Crystal  Symmetry  Case  Theory  Remark  Result  measured
zinc sulfide ZnS  P3m1  (11-20) plane strained biaxially by +1%  PBEsol  -  lowest ω_opt(Γ) (< 0 if imaginary) 27.28 cm^-1; mean clamped-ion dielectric constant 6.093; isotropically averaged refractive index n(λ → ∞) 2.468  unstrained ZnS (phase not stated): electronic permittivity = 5.13, refractive index = 2.356 (298 K)
uranium manganese germanide UMn6Ge6  Immm  -  r2SCAN  -  cell volume per atom 14.8 Å3/atom  -
Ba2Cu(PO4)2(2 0 -1) slab  C2/m  Ba-terminated, with O beneath  r2SCAN  -  energy of filled surface states above the top of the valence band 0.13 eV; average surface stress (fxx + fyy)/2 (positive in tension) -0.2 N/m  -
HfTiCN  Pmn21  -  PET-MAD-S 1.6 (machine-learned potential)  -  lowest ω_opt(Γ) (< 0 if imaginary) 75.23 cm^-1  -
P21/m MoTe2(001) on Fm-3m CaF2(111)  -  -  r2SCAN+rVV10 with HSE06 band edges  this method failed a lab check: a barrier's change between two metals on one substrate  n-type Schottky barrier height 4.37 eV; p-type Schottky barrier height 5.12 eV  -
tantalum nickel germanide Ta2Ni9Ge  P4/mmm  -  r2SCAN  -  interband contribution to ε2 at 3 eV 22; interband contribution to ε2 at 5 eV 8.5  -
Ca-Pt-In compound Ca3Pt2In3  P-62m  -  r2SCAN  -  plasma frequency ωp 4.42 eV; Fermi velocity vF (rms) 5.40 ×10⁵ m/s; resistivity–mean free path product (ρλ) 16.8 ×10⁻¹⁶ Ω m²; lowest plasma frequency ωp 3.97 eV; maximum plasma frequency 5.21 eV; ρλ along the most favorable axis 12.1 ×10⁻¹⁶ Ω m²  -
barium zirconium selenide BaZrSe3  I4/mcm  -  PBEsol  -  incompressibility 64 GPa  -
indium iridium oxide InIrO4  I41md  -  HSE06  -  magnitude of the largest Ir magnetic moment within atomic spheres 0.79 μB; magnitude of the largest O magnetic moment within atomic spheres 0.15 μB  -
La-Mg-Al compound La8MgAl2  Immm  -  r2SCAN  -  abs. cross section per particle volume (small sphere in water, 400–700 nm) 16 μm²/μm³; abs. cross section per particle volume (small sphere in water, 700–1350 nm) 3.7 μm²/μm³  -
Y3CuGeSe7  P63  -  r2SCAN  -  electronic part of the relative permittivity at the r²SCAN level 8.40  -
barium aluminum lead hydride BaAlPbH  P3m1  -  r2SCAN+rVV10 shifted to the HSE06 gap  -  computed energy difference ΔE (absorption onset minus band gap) 0.05 eV; threshold energy for direct absorption of 10 per micrometer 1.55 eV; α_dir(589 nm) 29 per μm; ideal solar cell efficiency η (thickness L = 0.5 μm, direct absorption) 25.4 %  -
GeTcO4  I41md  -  r2SCAN  -  maximum local magnetic moment 1.60 μB; Js 0.00 T; energy of the lowest non-ferromagnetic order relative to the ferromagnetic state -135 meV per magnetic atom  -
cerium palladium platinum germanide CePdPtGe2  P4/nmm  (1 0 0) surface plane  r2SCAN  -  work function φ 4.11 eV  -
AlIn3N2PAs  P1  -  PBEsol  -  lowest ω_opt(Γ) (< 0 if imaginary) 75.27 cm^-1  -
LiCd3PS6  Cc  -  r2SCAN  -  formation energy relative to the convex hull 0.0 meV per atom; crystal binding energy relative to isolated atoms 3.13 eV/atom; D_calc 3.78 g/cc  -
scandium nickel carbide ScNiC2  P4/nmm  (1 1 1) surface plane, without spin polarization  r2SCAN  -  surface formation energy 1.36 J/m2  -
strontium calcium silicide SrCaSi  P-62m  -  HSE06  -  computed band gap Eg 0.24 eV  -
Al2MoO6  P42/mnm  (100) surface, 6.7 Å film  r2SCAN  -  CBM depth below vacuum 6.58 eV  -
yttrium scandium selenide Y4ScSe5  I4/mmm  -  r2SCAN  -  resistivity–mean free path product along the worst axis 15.7 ×10⁻¹⁶ Ω m²  -
a-Fe65P18Zr12Co5  -  -  r2SCAN  a learned potential made the glass  harmonic phonon specific heat at 100 K 0.236 kJ/(kg K); harmonic phonon specific heat at 150 K 0.320 kJ/(kg K); harmonic phonon specific heat at 200 K 0.365 kJ/(kg K); harmonic phonon specific heat at 250 K 0.390 kJ/(kg K); harmonic phonon specific heat at 300 K 0.405 kJ/(kg K); harmonic phonon specific heat at 400 K 0.422 kJ/(kg K)  -
C18H13BF2N2O3  P-1  -  r2SCAN+rVV10  -  cell volume per atom 9.4 Å3/atom  -
lanthanum palladium gold antimonide La2Pd4AuSb3  P-4m2  -  r2SCAN  -  interband contribution to ε2 at 0.5 eV 79; interband contribution to ε2 at 0.75 eV 30; interband contribution to ε2 at 1 eV 19; interband contribution to ε2 at 1.25 eV 23; interband contribution to ε2 at 1.5 eV 17; interband contribution to ε2 at 2 eV 15  -
tantalum tungsten molybdenum sulfide Ta2W2MoS10  Cm  two-dimensional (2D) nanosheet, 2-layer  HSE06+D3(BJ)  doubtful  computed direct gap Eg,dir 0.404 eV  -
copper niobium telluride CuNb2Te4  Pm  -  r2SCAN  -  cell volume per atom 24.9 Å3/atom  -
Ag2GaBSe4  I-4  -  r2SCAN  -  ΔHf -0.33 eV/atom  -
palladium tin arsenide Pd6SnAs  P4/mmm  -  r2SCAN  -  interband contribution to ε2 at 0.5 eV 44; interband contribution to ε2 at 0.75 eV 42; interband contribution to ε2 at 1 eV 42; interband contribution to ε2 at 1.25 eV 43; interband contribution to ε2 at 1.5 eV 36; interband contribution to ε2 at 2 eV 36  -
CsAlSi3O8  P-1  -  r2SCAN  -  formation energy relative to the convex hull 1 meV per atom; crystal binding energy relative to isolated atoms 6.20 eV/atom; D_calc 3.18 g/cc  -
ordered Mg0.2Cd0.4Hg0.4Te  Imm2  -  r2SCAN  without LO-TO splitting  ω_max(Γ) 263 cm^-1  -
Ta-Cr-Al compound TaCrAl  Amm2  -  HSE06  -  computed band gap Eg 0.00 eV  -
MgRu2Ir3  P-6m2  -  r2SCAN  -  G-modulus 142 GPa; Young's modulus 364 GPa  -
LiMnO4·3H2O  P63mc  holes  r2SCAN + SOC  The holes are so heavy that they may hop rather than move in bands, which the calculation assumes  Seebeck coefficient (1e+18 cm⁻³ doping, 300 K) 864 μV/K; Seebeck coefficient (1e+19 cm⁻³ doping, 300 K) 666 μV/K; Seebeck coefficient (1e+20 cm⁻³ doping, 300 K) 467 μV/K; Seebeck coefficient (1e+21 cm⁻³ doping, 300 K) 266 μV/K  -